First-principles data

Compound  Space group  System  Functional  Result
full-Heusler Co2MnAs  -  -  phonons alone in PBEsol, with the spins held in order, at 300 K  phonon-limited electrical resistivity at room temperature 12.01 μΩ·cm
FeMo8Ta  #83  -  phonons alone in PBEsol, with the spins held in order, at 300 K  phonon-limited electrical resistivity at room temperature 12.33 μΩ·cm; phonon-limited electron mean free path at room temperature 10.9 nm
Fe2Pd  I4/mmm  -  phonons alone in PBEsol, with the spins held in order, at 300 K  phonon-limited electrical resistivity at room temperature 4.28 μΩ·cm; phonon-limited electron mean free path at room temperature 42.5 nm
Hf2CN  #123  spin-orbit: if heavy  the Boltzmann equation for a metal (on r2SCAN's electron-phonon coupling, with PBEsol's spin-orbit correction)  phonon-limited electrical resistivity at room temperature 12.51 μΩ·cm; phonon-limited resistivity at room temperature along the most conductive direction (r2SCAN, with any spin-orbit correction) 11.24 μΩ·cm; resistivity along the most resistive direction divided by that along the least resistive (r²SCAN, any spin-orbit correction included) 1.18; electron λ_mfp (300 K, r2SCAN, any SOC correction applied) 9.5 nm; electron transport relaxation time τ_tr at room temperature (Drude model, r2SCAN, incl. any SOC correction) 9.1 fs; electrical resistivity of a square nanowire 8 nm wide at room temperature (r2SCAN, with any SOC correction) 18.4 μΩ·cm
Rh2NiY3  #164  spin-orbit: if heavy  phonons alone in r2SCAN, at 300 K  phonon-limited electrical resistivity at room temperature 8.14 μΩ·cm; electron λ_mfp (300 K, r2SCAN, any SOC correction applied) 15.6 nm